Calculated properties

* Al3Ga4PAs6 (R3m), uniaxially strained by -3% along [0001]: HSE06 hybrid DFT lowest q = 0 optical phonon frequency ν_opt (minus sign if imaginary) 39.08 cm^-1
* ordered MgSe0.8S0.2 (I-4), (312)-oriented surface: r2SCAN meta-GGA specific surface energy 0.6 J m⁻²
* CuRuSrGe2 (I-4m2): r2SCAN meta-GGA formation enthalpy -0.4 eV per atom
* Sr2InAs2 (Cmc21): r2SCAN+rVV10 reflectivity at 450 nm 35 %, reflectivity at 550 nm 31 %, reflectivity at 633 nm 30 %, reflectivity at 650 nm 31 %
* Ba5Bi2O10 (Cc), electrons: HSE06 + SOC S at carrier concentration 1e+18 cm⁻³ and T = 600 K -519 μV K⁻¹, S at carrier concentration 1e+19 cm⁻³ and T = 600 K -322 μV K⁻¹, S at carrier concentration 1e+20 cm⁻³ and T = 600 K -140 μV K⁻¹, S at carrier concentration 1e+21 cm⁻³ and T = 600 K -18 μV K⁻¹
* Nd5GeSe4 (I4/m): r2SCAN meta-GGA crystallographic density Dx 6.81 g/cm³, decomposition energy (negative if stable) -1 meV atom⁻¹, density of states at the Fermi energy 0.39 per eV per atom
* NaCl-type BAs: r2SCAN meta-GGA crystallographic density Dx 5.852 g/cm³, mean nearest-neighbour distance 2.300 Å, cell length a 4.600 Å, shortest B nearest-neighbor distance 2.300 Å [measured: BAs (F-43m): density 5.22 g/cm³]
* Co4Zr4Ge7 (I4/mmm): r2SCAN meta-GGA elastic constant C11 320 GPa, elastic constant C12 101 GPa, elastic constant C13 73.4 GPa, elastic constant C44 87.5 GPa, elastic constant C66 114 GPa
* β-Ga2O3 (C2/m), F on O's site next to interstitial H: PBE0 (2+/0) transition level above the valence band 4.23 eV
* Pt5Pd2Ni5 (C2/m): r2SCAN meta-GGA magnetization M 0.6 μ_B/atom
* Al2O3 (C2/c), (110) surface, 9.3 Å film: r2SCAN meta-GGA surface IP 8.0 eV
* ScNb (Pm-3m): r2SCAN, from the Fermi surface average plasma frequency 5.14 eV
* Cs2ZrO3 (Cmcm), electrons: r2SCAN + SOC peak thermoelectric power factor per relaxation time at 300 K 5.9 ×10¹⁰ W/(m K² s), peak thermoelectric power factor per relaxation time at 600 K 16 ×10¹⁰ W/(m K² s), peak thermoelectric power factor per relaxation time at 900 K 26 ×10¹⁰ W/(m K² s)
* γ-FeLiO2 (I41/amd): r2SCAN meta-GGA mean-field transition temperature TMF 716 K, ΘCW -646 K
* C20H26CoF8N4O10 (P-1): r2SCAN+rVV10 mean Bader basin volume V_Bader of N 11.2 Å^3, mean Bader basin volume V_Bader of H 5.3 Å^3, mean Bader basin volume V_Bader of Co 9.3 Å^3, mean Bader basin volume V_Bader of C 7.5 Å^3, mean Bader basin volume V_Bader of O 16.2 Å^3, mean Bader basin volume V_Bader of F 14.6 Å^3
* Ca5P8 (C2/m), electron transport: HSE06 + SOC peak thermoelectric power factor per relaxation time at 300 K 14 ×10¹⁰ W/(m K² s), peak thermoelectric power factor per relaxation time at 600 K 32 ×10¹⁰ W/(m K² s), peak thermoelectric power factor per relaxation time at 900 K 45 ×10¹⁰ W/(m K² s)
* ordered Hg0.25Zn0.75S (Pmn21), holes: HSE06 + SOC highest power factor normalised by the relaxation time at 300 K with a Seebeck coefficient of magnitude no less than 100 microvolts per K 7.7 ×10¹⁰ W/(m K² s)
* MgInSn4 (P21/c): r2SCAN meta-GGA average net Bader charge per Mg atom 1.42 e, average net Bader charge per In atom -0.19 e, average net Bader charge per Sn atom -0.31 e
* MgHfPtZn (F-43m): r2SCAN meta-GGA mean atomic volume 17 Å^3/atom
* ordered In0.25Ga0.75P0.25Sb0.5As0.25 (Pmm2): HSE06 hybrid DFT average distance d_avg from Sb to the 4 nearest atoms 2.657 Å
* MgLuNi4 (F-43m): mBEEF near-Fermi-level density of states (DOS, window half-width ≈ 0.2 eV) 0.682 states/eV per atom
* AgBO2 (C2/c): r2SCAN+rVV10 elastic constant C11 251 GPa, elastic constant C12 71.2 GPa, elastic constant C13 91.4 GPa, elastic constant C22 98.1 GPa, elastic constant C23 27.8 GPa, elastic constant C33 240 GPa
* In2MnF6 (P-1): r2SCAN+U phonon cut-off frequency ν_max 536 cm^-1, zone-center wavenumber νLO of the highest longitudinal mode 536 cm^-1, average phonon frequency 225 cm^-1, Debye temperature θD from the average phonon frequency 432 K, largest gap in the phonon spectrum 0 cm^-1, energy of zero-point lattice vibrations 41.9 meV atom⁻¹
* RhBa4I4 (C2/m): r2SCAN+rVV10 imaginary part of the dielectric constant due to interband transitions at 3 eV 3.9, imaginary part of the dielectric constant due to interband transitions at 5 eV 3.0
* Rh2ZrSi (Cmcm): r2SCAN meta-GGA unscreened Drude plasma frequency ħω_p 3.70 eV, lowest principal unscreened plasma frequency 2.81 eV, total solar absorptance of an opaque surface 44 %, luminous transmittance T_lum for a 10 nm thin film 19 %, mean imaginary dielectric constant ε₂ due to interband transitions at wavelengths of 800 to 2500 nm 32
* ScO (Pmmn): r2SCAN meta-GGA K0 135 GPa
* Pt2NbMg (P4/mmm): DFT (PBEsol) lowest q = 0 optical phonon frequency ν_opt (minus sign if imaginary) 91.50 cm^-1
* ordered Hf0.5Zr0.5O2 (Pc), Y-H pair (Y_{Hf}–H_{i}), alloy in an ordered configuration: r2SCAN meta-GGA metastable (0/−) acceptor level above the valence band 4.52 eV, metastable (−/2−) double acceptor level above the valence band 1.87 eV
* Sr4Ba3O7 (Immm), electron transport: r2SCAN + SOC S at carrier concentration 1e+18 cm⁻³ and T = 600 K -600 μV K⁻¹, S at carrier concentration 1e+19 cm⁻³ and T = 600 K -402 μV K⁻¹, S at carrier concentration 1e+20 cm⁻³ and T = 600 K -210 μV K⁻¹, S at carrier concentration 1e+21 cm⁻³ and T = 600 K -68 μV K⁻¹
* Au3PdY2Ge4 (P-4m2): r2SCAN meta-GGA maximum ρλ over the transport axes 30.4 ×10⁻¹⁶ Ω m²
* amorphous tantalum silicon gallium oxide (Si/(Ta+Si+Ga) = 0.24, Ga/(Ta+Si+Ga) = 0.05): r2SCAN+rVV10 (remark: a learned potential made the glass; this method failed its lab check; its conductivities tend to be low) Allen-Feldman thermal conductivity at 100 K 0.329 W/m-K, Allen-Feldman thermal conductivity at 150 K 0.433 W/m-K, Allen-Feldman thermal conductivity at 200 K 0.507 W/m-K, Allen-Feldman thermal conductivity at 250 K 0.563 W/m-K, Allen-Feldman thermal conductivity at 400 K 0.666 W/m-K, Allen-Feldman thermal conductivity at 500 K 0.703 W/m-K
* AlAu6Y (C2/m): r2SCAN meta-GGA EFG Vzz (Y) 2.19 ×10²¹ V/m², (Vxx − Vyy)/Vzz at the Y site 0.38, EFG Vzz (Al) -2.32 ×10²¹ V/m², (Vxx − Vyy)/Vzz at the Al site 0.42, magnitude of the Al quadrupole coupling constant 8.23 MHz, highest zero-field quadrupole resonance frequency of the Al nuclei 2.39 MHz